Computed values

## GaSrH5 [No. 62]
r²SCAN results
electron mass (along b): 0.50 m_e
electron mass (along c): 0.56 m_e
electron mass (along a): 3.7 m_e